First-principles data

Formula & Symmetry & Method & Result \\
\hline
Ba2 Lu1 O6 U1 & I4/m, No. 87 & r2SCAN+U & unsigned quadrupole coupling constant (QCC) of Lu 12.7 MHz; maximum lutetium nuclear quadrupole resonance (NQR) frequency 2.71 MHz \\
Ac2 Cs1 Li1 O4 & Cmcm, No. 63 & r²SCAN & unsigned quadrupole coupling constant (QCC) of Li 0.188 MHz; maximum lithium nuclear quadrupole resonance (NQR) frequency 0.103 MHz; Vzz at the Ac nucleus 15.0 ×10²¹ V/m²; electric field gradient asymmetry η at the actinium nucleus 0.79 \\
F8 H2 Ir1 K2 & P21/c, No. 14 & r²SCAN & unsigned quadrupole coupling constant (QCC) of H 0.192 MHz; maximum hydrogen nuclear quadrupole resonance (NQR) frequency 0.145 MHz \\
Cl8 Mn3 Na2 & R-3m, No. 166 & r2SCAN+U & unsigned quadrupole coupling constant (QCC) of Mn 7.80 MHz; maximum manganese nuclear quadrupole resonance (NQR) frequency 2.19 MHz \\
Au3 La2 Mg1 Zn4 & P-4m2, No. 115 & r²SCAN & unsigned quadrupole coupling constant (QCC) of Mg 4.93 MHz; maximum magnesium nuclear quadrupole resonance (NQR) frequency 1.48 MHz \\
Au1 Ge2 Ni1 & P-3m1, No. 164 & r²SCAN & unsigned quadrupole coupling constant (QCC) of Ge 25.1 MHz; maximum germanium nuclear quadrupole resonance (NQR) frequency 4.19 MHz \\
Ce2ScB6C3 & P6/mmm & r²SCAN & unsigned quadrupole coupling constant (QCC) of B 1.15 MHz; maximum boron nuclear quadrupole resonance (NQR) frequency 0.630 MHz; Vzz at the C nucleus -2.71 ×10²¹ V/m²; electric field gradient asymmetry η at the carbon nucleus 0.67 \\
La3Ru2Zn & P4/mmm & r²SCAN & unsigned quadrupole coupling constant (QCC) of Zn 7.02 MHz; maximum zinc nuclear quadrupole resonance (NQR) frequency 2.11 MHz \\
Ba1 O6 Se2 Sr1 & R-3, No. 148 & r²SCAN & unsigned quadrupole coupling constant (QCC) of Sr 3.53 MHz; maximum strontium nuclear quadrupole resonance (NQR) frequency 0.589 MHz; Vzz at the Se nucleus -34.3 ×10²¹ V/m²; electric field gradient asymmetry η at the selenium nucleus 0.00; Vzz at the O nucleus 13.5 ×10²¹ V/m²; electric field gradient asymmetry η at the oxygen nucleus 0.12 \\
MgTi2Co3 & P4/mmm & r²SCAN & unsigned quadrupole coupling constant (QCC) of Ti 5.20 MHz; maximum titanium nuclear quadrupole resonance (NQR) frequency 1.11 MHz \\
Al2 I1 La2 & P63/mmc, No. 194 & r2SCAN+rVV10 & unsigned quadrupole coupling constant (QCC) of Al 0.493 MHz; maximum aluminum nuclear quadrupole resonance (NQR) frequency 0.148 MHz; Vzz at the I nucleus 1.01 ×10²¹ V/m²; electric field gradient asymmetry η at the iodine nucleus 0.00; unsigned quadrupole coupling constant (QCC) of I 16.7 MHz; maximum iodine nuclear quadrupole resonance (NQR) frequency 5.02 MHz \\
Br8 Cs1 La1 Zn2 & R-3, No. 148 & r2SCAN+rVV10 & unsigned quadrupole coupling constant (QCC) of La 7.27 MHz; maximum lanthanum nuclear quadrupole resonance (NQR) frequency 1.56 MHz; Vzz at the Zn nucleus -4.37 ×10²¹ V/m²; electric field gradient asymmetry η at the zinc nucleus 0.00; unsigned quadrupole coupling constant (QCC) of Zn 12.9 MHz; maximum zinc nuclear quadrupole resonance (NQR) frequency 3.86 MHz \\
Sc3TaNb2C6 & C2/m & r²SCAN & unsigned quadrupole coupling constant (QCC) of Nb 25.2 MHz; maximum niobium nuclear quadrupole resonance (NQR) frequency 4.19 MHz \\
HfZrCu2Ga2 & P-6m2 & r²SCAN & unsigned quadrupole coupling constant (QCC) of Zr 37.6 MHz; maximum zirconium nuclear quadrupole resonance (NQR) frequency 11.3 MHz; Vzz at the Cu nucleus -0.64 ×10²¹ V/m²; electric field gradient asymmetry η at the copper nucleus 0.00; unsigned quadrupole coupling constant (QCC) of Cu 3.42 MHz; maximum copper nuclear quadrupole resonance (NQR) frequency 1.71 MHz \\
Co1 Hf2 Ir1 & P4/mmm, No. 123 & r²SCAN & unsigned quadrupole coupling constant (QCC) of Co 15.5 MHz; maximum cobalt nuclear quadrupole resonance (NQR) frequency 3.32 MHz \\
Cl7 Hg2 K1 Rb2 & I4/mmm, No. 139 & r2SCAN+rVV10 & unsigned quadrupole coupling constant (QCC) of K 0.422 MHz; maximum potassium nuclear quadrupole resonance (NQR) frequency 0.211 MHz \\
Ge2 Mn1 Rh1 Sr1 & I-4m2, No. 119 & r²SCAN & unsigned quadrupole coupling constant (QCC) of Mn 11.6 MHz; maximum manganese nuclear quadrupole resonance (NQR) frequency 3.40 MHz; Vzz at the Rh nucleus 1.54 ×10²¹ V/m²; electric field gradient asymmetry η at the rhodium nucleus 0.80; Vzz at the Ge nucleus 9.06 ×10²¹ V/m²; electric field gradient asymmetry η at the germanium nucleus 0.56 \\
Al3 Ga4 Sr1 & P4/mmm, No. 123 & r²SCAN & unsigned quadrupole coupling constant (QCC) of Ga 17.7 MHz; maximum gallium nuclear quadrupole resonance (NQR) frequency 8.86 MHz \\
Sc4Co2Ru & R-3m & r²SCAN & unsigned quadrupole coupling constant (QCC) of Ru 26.9 MHz; maximum ruthenium nuclear quadrupole resonance (NQR) frequency 8.08 MHz \\
I6 Mg1 Rb2 Sr1 & R-3, No. 148 & r2SCAN+rVV10 & unsigned quadrupole coupling constant (QCC) of Sr 11.1 MHz; maximum strontium nuclear quadrupole resonance (NQR) frequency 1.86 MHz; Vzz at the Mg nucleus 0.09 ×10²¹ V/m²; electric field gradient asymmetry η at the magnesium nucleus 0.00; unsigned quadrupole coupling constant (QCC) of Mg 0.435 MHz; maximum magnesium nuclear quadrupole resonance (NQR) frequency 0.131 MHz \\
Cu3 La2 Ni2 & C2/m, No. 12 & r²SCAN & unsigned quadrupole coupling constant (QCC) of Ni 19.3 MHz; maximum nickel nuclear quadrupole resonance (NQR) frequency 9.77 MHz \\
Cl4 O2 Os1 Rb2 & I4/mmm, No. 139 & r2SCAN+rVV10 & unsigned quadrupole coupling constant (QCC) of O 5.64 MHz; maximum oxygen nuclear quadrupole resonance (NQR) frequency 1.69 MHz; Vzz at the Cl nucleus 20.4 ×10²¹ V/m²; electric field gradient asymmetry η at the chlorine nucleus 0.07; unsigned quadrupole coupling constant (QCC) of Cl 40.3 MHz; maximum chlorine nuclear quadrupole resonance (NQR) frequency 20.2 MHz \\
Ba4Zn4N & I4/mmm & r²SCAN & unsigned quadrupole coupling constant (QCC) of N 0.956 MHz; maximum nitrogen nuclear quadrupole resonance (NQR) frequency 0.717 MHz \\
Cu2 Ni1 S8 Sn3 & R-3m, No. 166 & r²SCAN & unsigned quadrupole coupling constant (QCC) of Ni 0.791 MHz; maximum nickel nuclear quadrupole resonance (NQR) frequency 0.397 MHz; Vzz at the Sn nucleus 4.63 ×10²¹ V/m²; electric field gradient asymmetry η at the tin nucleus 0.47 \\
SrBiRhO6 & P-31c & r²SCAN & unsigned quadrupole coupling constant (QCC) of Bi 179 MHz; maximum bismuth nuclear quadrupole resonance (NQR) frequency 29.8 MHz; Vzz at the Rh nucleus -4.48 ×10²¹ V/m²; electric field gradient asymmetry η at the rhodium nucleus 0.08; Vzz at the O nucleus -8.25 ×10²¹ V/m²; electric field gradient asymmetry η at the oxygen nucleus 0.84 \\
Cu2 La1 N1 Sn1 & Cmcm, No. 63 & r²SCAN & unsigned quadrupole coupling constant (QCC) of Cu 30.0 MHz; maximum copper nuclear quadrupole resonance (NQR) frequency 16.6 MHz; Vzz at the Sn nucleus -21.2 ×10²¹ V/m²; electric field gradient asymmetry η at the tin nucleus 0.06; Vzz at the N nucleus 4.51 ×10²¹ V/m²; electric field gradient asymmetry η at the nitrogen nucleus 0.27 \\
La4Cu2N & I4/mmm & r²SCAN & unsigned quadrupole coupling constant (QCC) of N 0.852 MHz; maximum nitrogen nuclear quadrupole resonance (NQR) frequency 0.639 MHz \\
HfZr2Cu3Al3 & Amm2 & r²SCAN & unsigned quadrupole coupling constant (QCC) of Zr 37.3 MHz; maximum zirconium nuclear quadrupole resonance (NQR) frequency 10.5 MHz \\
Cu2 N1 Ti4 & Fd-3m, No. 227 & r²SCAN & unsigned quadrupole coupling constant (QCC) of N 0.146 MHz; maximum nitrogen nuclear quadrupole resonance (NQR) frequency 0.110 MHz \\
Ge2 Mg1 O8 Sr3 & P-3m1, No. 164 & r²SCAN & unsigned quadrupole coupling constant (QCC) of Ge 34.8 MHz; maximum germanium nuclear quadrupole resonance (NQR) frequency 5.80 MHz \\
Bi2 O5 Zr1 & Pnma, No. 62 & r²SCAN & unsigned quadrupole coupling constant (QCC) of Zr 11.2 MHz; maximum zirconium nuclear quadrupole resonance (NQR) frequency 2.96 MHz \\
CsLiLa2S4 & Cmcm & r2SCAN+rVV10 & unsigned quadrupole coupling constant (QCC) of Li 0.067 MHz; maximum lithium nuclear quadrupole resonance (NQR) frequency 0.036 MHz; Vzz at the La nucleus 3.26 ×10²¹ V/m²; electric field gradient asymmetry η at the lanthanum nucleus 0.36; unsigned quadrupole coupling constant (QCC) of La 16.3 MHz; maximum lanthanum nuclear quadrupole resonance (NQR) frequency 3.44 MHz \\